First-principles data

crystal	space group	case	method	remark	result
half-Heusler HfPtGe	-	+3.6% strain applied along the [001] axis	r2SCAN meta-GGA	-	wavenumber of the lowest-lying optical phonon at the Brillouin zone centre (negative if imaginary) 157.8 cm-1; mean phonon thermal conductivity κph at a temperature of 300 K 16.27 W/mK; basal-plane (⊥ c) lattice thermal conductivity at room temperature 16.51 W/mK; lattice thermal conductivity κL along c at room temperature 15.79 W/mK; average lattice thermal conductivity of the isotopically pure crystal at room temperature 16.81 W/mK
vanadium tin germanide (V12SnGe3)	Pmmm	-	r2SCAN meta-GGA	-	saturation magnetic polarisation Js 0.099 T; DOS spin polarization at EF -19 %
thallium vanadium fluoride (Tl2VF6)	C2/m	-	r²SCAN+U	-	E_hull 0.0 meV/atom; mass density 6.66 g/cc; SOC-corrected formation energy -2.593 eV/atom
Ni-Rh-Al compound NiRh4Al3	P4/mmm	-	r2SCAN meta-GGA	-	E_f -0.89 eV/atom
WPt8	I4/mmm	-	PET-OMAD-S (machine-learned potential)	without LO-TO splitting	highest optical phonon frequency at Γ 182 cm-1
Y8SiP3Se4	R-3m	-	r2SCAN meta-GGA	-	absorption cross section per particle volume (C_abs/V) for a small sphere immersed in water, 400 to 700 nm 12 μm²/μm³; absorption cross section per particle volume (C_abs/V) for a small sphere immersed in water, 700 to 1350 nm 17 μm²/μm³
BiSc6Te5	C2/m	-	r²SCAN+rVV10	-	ρλ figure of merit along the worst transport axis 18.0 ×10⁻¹⁶ Ω m²
1T-PtS2	P-3m1	(0001) surface, ending in S over Pt	r²SCAN+rVV10	-	surface energy 0.19 J/m^2
magnesium beryllium oxide (Mg2BeO3)	Cc	-	HSE06 hybrid DFT	-	theoretical direct band gap 5.925 eV
BaAu2SnSe3S	P1	at a temperature of 300 K	r²SCAN+rVV10	-	upper cut-off frequency enclosing 50% of the integrated spectral thermal conductivity κ(ω) 24 cm-1; upper cut-off frequency enclosing 90% of the integrated spectral thermal conductivity κ(ω) 65 cm-1
Ca-Y-Pd-Ga compound CaYPd2Ga2	P-3m1	-	r2SCAN meta-GGA	-	shear modulus μ 24.9 GPa; Young modulus 67.2 GPa; Poisson's ratio ν 0.35; mass density 6.41 g/cc; bulk modulus under hydrostatic loading 65.6 GPa; AU 0.52
Be5PoTe4	I-4	-	r²SCAN+rVV10	-	cell volume per atom 22.9 Å³ per atom